Calculated properties

GFN1-xTB (tight binding) predicts that ZrS2 (Fd-3m) has a conventional cell volume of 1184 Å³ and a number of atoms in the cell of 48.
r²SCAN+U predicts that triclinic Cr2MgO8P2 (P-1, triclinic) has a cell volume V of 601.6 Å³, a number of formula units Z of 4 and a volume per atom of 11.57 Å³.
DFT (PBEsol) predicts that monoclinic Mg2S2SeTeZn2 (Pm, monoclinic) has a cell volume of 191.2 Å³, a number of formula units Z of 1 and a volume per atom of 23.89 Å³.
r2SCAN meta-GGA gives orthorhombic CoS4TiV (Imma, orthorhombic) a conventional cell volume of 497.6 Å³ and a number of formula units Z of 4.
DFT (PBE) predicts that In6P3As2Sb (P3m1) has a cell volume (Z = 1) of 348.4 Å³.
DFT-LDA predicts that In2GaP3 (Imm2) has a cell volume of 276.7 Å³ and a number of atoms in the cell of 12.
DFT (PBEsol) gives hexagonal C2MoSi (P63mc, hexagonal) a cell volume of 91.84 Å³ and a number of formula units Z of 2.
DFT (PBEsol) predicts that tetragonal RuSi2V2 (P4/mbm, tetragonal) has a cell volume (10 atoms) of 128.8 Å³ and a volume per atom of 12.88 Å³.
MS-B86bl predicts that tetragonal Al2In2ScZr3 (I4mm, tetragonal) has a conventional cell volume of 331.0 Å³, a number of atoms in the cell of 16 and a volume per atom of 20.69 Å³.
r²SCAN+D3(BJ) gives rhombohedral As2BaO4 (R-3m, rhombohedral) a conventional cell volume (hexagonal axes, 21 atoms) of 354.0 Å³.
r²SCAN+D3(BJ)-ATM gives hexagonal BaO6SnTe (P-6c2, hexagonal) a unit-cell volume of 283.7 Å³, a number of atoms in the cell of 18 and a volume per atom of 15.76 Å³.
r²SCAN+rVV10 gives tetragonal Ba2Ga5Zn3 (P-4m2, tetragonal) a unit cell volume of 216.6 Å³, a number of formula units Z of 1 and a volume per atom of 21.66 Å³.
DFT (PBE) predicts that hexagonal Ag3Ga2Zn3 (P-6m2, hexagonal) has a unit cell volume of 131.0 Å³, a number of formula units Z of 1 and a volume per atom of 16.38 Å³.
r2SCAN meta-GGA gives orthorhombic Fe5Ga6Pd (Immm, orthorhombic) a volume of the unit cell of 318.0 Å³, a number of formula units Z of 2 and a volume per atom of 13.25 Å³.
r²SCAN+rVV10 gives fcc Pt a unit cell volume of 60.88 Å³ and a number of atoms in the cell of 4.
r²SCAN+rVV10 gives triclinic CuNiS4Y (P-1, triclinic) a volume of the unit cell of 1076 Å³, a number of atoms in the cell of 56 and a volume per atom of 19.21 Å³.
r2SCAN meta-GGA gives monoclinic HfO4Pa (P2/c, monoclinic) a cell volume (Z = 2) of 159.1 Å³ and a volume per atom of 13.26 Å³.
DFT (PBE) gives W2HfSnSe8 (C2/m) a volume of the conventional unit cell of 605.0 Å³, a number of formula units Z of 2 and a volume per atom of 25.21 Å³.
PET-MAD-S 1.6 (machine-learned potential) predicts that tetragonal Ag5BrF4 (I4/m, tetragonal) has a volume of the conventional unit cell (20 atoms) of 328.0 Å³.
BLYP predicts that hexagonal Al3BaCu2 (P6/mmm, hexagonal) has a unit-cell volume (Z = 1) of 123.7 Å³.
DFT (PBE) predicts that monoclinic O4Rb2W (C2/m, monoclinic) has a unit cell volume (28 atoms) of 605.1 Å³ and a volume per atom of 21.61 Å³.
DFT (PBEsol) predicts that cubic Fe2HfV (Fm-3m, cubic) has a unit cell volume (16 atoms) of 209.8 Å³.
PBE+U gives tetragonal Ca4O12RuV3 (I4/mmm, tetragonal) a cell volume (40 atoms) of 460.4 Å³.
SevenNet-0 (machine-learned potential) gives monoclinic Cu7Pt5 (Cm, monoclinic) a volume of the conventional unit cell of 323.3 Å³ and a number of atoms in the cell of 24.
DFT (PBEsol) gives rutile MoO2 (P42/mnm, tetragonal) a cell volume V (6 atoms) of 64.61 Å³.
PBE+D4 gives MgLiBi (P4/nmm) a unit cell volume of 140.1 Å³, a number of formula units Z of 2 and a volume per atom of 23.36 Å³.
r2SCAN meta-GGA gives orthorhombic B4Cr4MgSi (Cmmm, orthorhombic) a unit cell volume (Z = 2) of 189.2 Å³.
DFT-LDA gives cubic Br6OsRb2 (Fm-3m, cubic) a cell volume V of 1016 Å³, a number of formula units Z of 4 and a volume per atom of 28.23 Å³.
DFT (PBEsol) gives tetragonal BiLa2 (I4/mmm, tetragonal) a cell volume (Z = 4) of 391.9 Å³ and a volume per atom of 32.66 Å³.
r2SCAN meta-GGA predicts that HfNbCSi (P-3m1) has a unit cell volume of 117.2 Å³ and a number of atoms in the cell of 8.
DFT (PBEsol) predicts that rhombohedral Ca2HgS4Zn (R3m, rhombohedral) has a unit-cell volume (hexagonal axes, 24 atoms) of 621.6 Å³.
r2SCAN meta-GGA gives La3Pd2Cu (P4/mmm) a volume of the conventional unit cell of 147.3 Å³, a number of atoms in the cell of 6 and a volume per atom of 24.55 Å³.